Calculations on chalcopyrite CuBS2 with r2SCAN meta-GGA yield an αe of 0.179, an electron polaron binding energy Ep of 12 meV, a polaron mass for electrons of 0.46 m_0, a hole Fröhlich parameter αh of 0.246, a hole-polaron binding energy Eb of 17 meV and a hole polaron effective mass of 0.82 m_0.

With r2SCAN meta-GGA, we obtain for tetragonal yttrium tantalate [I4_1/a] an αe of 5.51, a hole Fröhlich parameter αh of 4.76, a hole-polaron binding energy Eb of 316 meV and an effective LO phonon energy ħω_LO of 62 meV.

With r²SCAN+rVV10 and r²SCAN, we obtain for cesium peroxide (Cs2O2) [Immm] an αe of 2.86, an electron polaron binding energy Ep of 99 meV, a polaron mass for electrons of 1.0 m_0, a hole Fröhlich parameter αh of 4.85, a hole-polaron binding energy Eb of 173 meV and a hole polaron effective mass of 6.4 m_0.

With r2SCAN meta-GGA, we obtain for ordered ZnSe0.5S0.5 [P3m1] an αe of 0.476, an electron polaron binding energy Ep of 17 meV, a polaron mass for electrons of 0.19 m_0, a hole Fröhlich parameter αh of 0.992, a hole-polaron binding energy Eb of 36 meV and a hole polaron effective mass of 1.0 m_0.

Calculations on GaRhF6 [R-3] with r2SCAN meta-GGA yield an αe of 4.07, an electron polaron binding energy Ep of 267 meV, a polaron mass for electrons of 7.9 m_0, a hole Fröhlich parameter αh of 6.44 and an effective LO phonon energy ħω_LO of 62 meV.

With r²SCAN+rVV10 and r²SCAN, we obtain for barium thiosilicate (Ba2SiS4) [Pnma] an αe of 3.13, an electron polaron binding energy Ep of 78 meV and an effective LO phonon energy ħω_LO of 24 meV.

Calculations on MgIn2Se2S2 [R-3m] with r²SCAN+rVV10 and r²SCAN yield an αe of 0.715, an electron polaron binding energy Ep of 19 meV, a polaron mass for electrons of 0.19 m_0, a hole Fröhlich parameter αh of 2.88 and a hole-polaron binding energy Eb of 79 meV.

Calculations on TiFeRuGe [F-43m] with r2SCAN meta-GGA yield an αe of 0.381, an electron polaron binding energy Ep of 16 meV, a polaron mass for electrons of 1.6 m_0, a hole Fröhlich parameter αh of 0.156, a hole-polaron binding energy Eb of 6.6 meV and a hole polaron effective mass of 0.30 m_0.

Calculations on CuZn2AlTe4 [I-42m] with r²SCAN+rVV10 and r²SCAN yield an αe of 0.196, an electron polaron binding energy Ep of 5.4 meV, a polaron mass for electrons of 0.13 m_0, a hole Fröhlich parameter αh of 0.372, a hole-polaron binding energy Eb of 10 meV and an effective LO phonon energy ħω_LO of 28 meV.

With r²SCAN+rVV10 and r²SCAN, we obtain for CuMgInTe3 [Cm] an αe of 0.212, an electron polaron binding energy Ep of 5.0 meV, a polaron mass for electrons of 0.12 m_0, a hole Fröhlich parameter αh of 0.444, a hole-polaron binding energy Eb of 11 meV and an effective LO phonon energy ħω_LO of 24 meV.

Calculations on zircon-type NbBO4 with r2SCAN meta-GGA yield an αe of 3.54, a hole Fröhlich parameter αh of 2.08, a hole-polaron binding energy Eb of 210 meV, a hole polaron effective mass of 3.0 m_0 and an effective LO phonon energy ħω_LO of 98 meV.

With r2SCAN meta-GGA, we obtain for CaGeSeO6 [P312] an αe of 2.10, an electron polaron binding energy Ep of 154 meV, a polaron mass for electrons of 0.90 m_0 and an effective LO phonon energy ħω_LO of 71 meV.

With r2SCAN meta-GGA, we obtain for Ba2TaN3 [C2/c] an αe of 2.26, an electron polaron binding energy Ep of 89 meV, a polaron mass for electrons of 1.3 m_0 and an effective LO phonon energy ħω_LO of 38 meV.

With r2SCAN meta-GGA, we obtain for anticotunnite lithium sulfide an αe of 2.85, an electron polaron binding energy Ep of 145 meV, a polaron mass for electrons of 1.8 m_0 and an effective LO phonon energy ħω_LO of 49 meV.

With r2SCAN meta-GGA, we obtain for AgCuCdSiSe4 [I-4] an αe of 0.280, an electron polaron binding energy Ep of 6.4 meV, a polaron mass for electrons of 0.11 m_0, a hole Fröhlich parameter αh of 0.679, a hole-polaron binding energy Eb of 16 meV and a hole polaron effective mass of 0.81 m_0.

With r2SCAN meta-GGA, we obtain for monoclinic copper germanium sulfide [Cc] an αe of 0.104, an electron polaron binding energy Ep of 3.9 meV, a polaron mass for electrons of 0.14 m_0, a hole Fröhlich parameter αh of 0.233, a hole-polaron binding energy Eb of 8.8 meV and an effective LO phonon energy ħω_LO of 37 meV.

With r2SCAN meta-GGA, we obtain for LaMoO4Br [Pc] an αe of 6.95, a hole Fröhlich parameter αh of 3.60, a hole-polaron binding energy Eb of 162 meV and an effective LO phonon energy ħω_LO of 43 meV.

With r2SCAN meta-GGA, we obtain for half-Heusler ZrRuTe an αe of 0.355, an electron polaron binding energy Ep of 12 meV, a polaron mass for electrons of 0.51 m_0, a hole Fröhlich parameter αh of 0.439, a hole-polaron binding energy Eb of 15 meV and a hole polaron effective mass of 0.79 m_0.

Calculations on NaMg4V3O12 [I-42d] with r2SCAN meta-GGA yield an αe of 8.91, a hole Fröhlich parameter αh of 7.41 and an effective LO phonon energy ħω_LO of 74 meV.

Calculations on spinel hafnium(IV) nitride with r2SCAN meta-GGA yield an αe of 0.853, an electron polaron binding energy Ep of 62 meV, a polaron mass for electrons of 0.39 m_0, a hole Fröhlich parameter αh of 1.31, a hole-polaron binding energy Eb of 97 meV and a hole polaron effective mass of 0.94 m_0.

With r2SCAN meta-GGA, we obtain for SrPtF6 [P-31c] an αe of 9.70, a hole Fröhlich parameter αh of 12.4 and an effective LO phonon energy ħω_LO of 37 meV.

With r2SCAN meta-GGA, we obtain for LiCAF (LiCaAlF6) [P-31c] an αe of 4.01, an electron polaron binding energy Ep of 262 meV, a polaron mass for electrons of 1.5 m_0 and an effective LO phonon energy ħω_LO of 62 meV.

Calculations on defect chalcopyrite CdIn2Se4 [I-4] with r²SCAN+rVV10 and r²SCAN yield an αe of 0.457, an electron polaron binding energy Ep of 11 meV, a polaron mass for electrons of 0.15 m_0, a hole Fröhlich parameter αh of 0.945, a hole-polaron binding energy Eb of 23 meV and a hole polaron effective mass of 0.71 m_0.

With r2SCAN meta-GGA, we obtain for Ca2LaVN4 [Pmn2_1] an αe of 1.86, an electron polaron binding energy Ep of 120 meV, a polaron mass for electrons of 1.9 m_0, a hole Fröhlich parameter αh of 2.29, a hole-polaron binding energy Eb of 146 meV and a hole polaron effective mass of 2.9 m_0.